At the r2SCAN level, the Nb$_{2}$TaB$_{6}$(11$\bar{2}$6) surface [P6/mmm] shows a surface energy γ of 1.99 J/m^2.

According to vdW-DF-C09, the Sn$_{4}$In$_{2}$PdSr$_{2}$(101) surface [I4/mmm] (film thickness 11.4 Å) (remark: doubtful: it includes the strain energy of another functional's geometry) has a surface energy γ of 0.75 J/m^2.

According to MACE-MPA-0 (machine-learned potential), the (10-10) surface of Mg3Y3Au2Ga [P-62m] (19.7 Å film) has a surface energy γ of 1.03 J/m^2.

According to r2SCAN+rVV10, the BiSr$_{4}$LiTe$_{3}$(103) surface [Pmmn] has a surface energy γ of 0.62 J/m^2.

According to PET-MAD-S 1.6 (machine-learned potential), the GaRuMg(110) surface [I4mm] (film thickness 13.5 Å) has a surface energy γ of 1.61 J/m^2.

At the r2SCAN level, the Ni$_{7}$Sc$_{3}$B$_{2}$(11$\bar{2}$3) surface [P6$_{3}$/mmc] (spin-restricted) shows a surface energy γ of 2.26 J/m^2.

At the r2SCAN level, the Bi$_{2}$KRbO$_{6}$(001) surface [P4/mmm] shows a surface energy γ of 0.66 J/m^2.

At the r2SCAN level, the zircon-type YAsO$_{4}$(110) surface [I4$_{1}$/amd] (terminated by 2 O, with YAs beneath) shows a surface energy γ of 0.99 J/m^2.

According to r2SCAN, the (010) surface of Ba2Cu2BiS5 [C2/m] (8.1 Å film) has a surface energy γ of 0.50 J/m^2.

According to r2SCAN, the gamma-MoC(20$\bar{2}$1) surface [P$\bar{6}$m2] has a surface energy γ of 3.42 J/m^2.

At the r2SCAN+U level, the (001) surface of MgFeAlO4 [P4122] (ending in half a plane of Mg over O) shows a surface energy γ of 1.45 J/m^2.

According to r2SCAN, the AgCa(110) surface [Cmcm] (Ca-terminated, with Ag beneath) has a surface energy γ of 0.76 J/m^2.

According to r2SCAN, the (012) surface of Ca2AlPN4 [Pmmn] has a surface energy γ of 1.21 J/m^2.

According to r2SCAN+rVV10, the wurtzite MgTe(21$\bar{3}$0) surface [P6$_{3}$mc] (MgTe-terminated, with MgTe beneath) has a surface energy γ of 0.45 J/m^2.

According to r2SCAN+rVV10, the (201) surface of Ca2CdAs2 [Cm] (remark: may be polar) has a surface energy γ of 0.88 J/m^2.

According to r2SCAN, the GaAgSc(100) surface [Immm] (film thickness 6.7 Å) has a surface energy γ of 1.46 J/m^2.

According to r2SCAN+rVV10, the (01-12) surface of HgSb2 [P-3m1] (remark: perhaps lowered by a distortion) has a surface energy γ of 0.45 J/m^2.

According to r2SCAN, the (0001) surface of Sr14Al8Ge3 [R-3] (ending in half a plane of Sr over Al) has a surface energy γ of 0.56 J/m^2.

At the r2SCAN+rVV10 level, the Mg$_{5}$Pb$_{5}$Ag$_{8}$Li$_{2}$S$_{20}$(120) surface [I$\bar{4}$] shows a surface energy γ of 0.54 J/m^2.

According to r2SCAN+rVV10, the CdSe(10$\bar{1}$0) surface [P6$_{3}$mc] (terminated by a half-occupied layer of Cd$_{2}$Se$_{2}$, with CdSe beneath) has a surface energy γ of 0.57 J/m^2.

At the r2SCAN level, the (30-1) surface of Ir2Ge5 [C2/c] (remark: perhaps lowered by a distortion) shows a surface energy γ of 1.02 J/m^2.

At the r2SCAN level, the Cu$_{9}$SrSi$_{4}$(114) surface [I4/mcm] shows a surface energy γ of 1.45 J/m^2.

At the r2SCAN+rVV10 level, the (001) surface of Li3GdBr6 [C2] shows a surface energy γ of 0.20 J/m^2.

At the PBEsol level, the Tl$_{4}$CsI$_{5}$(001) surface [Immm] (film thickness 12.5 Å) shows a surface energy γ of 0.16 J/m^2.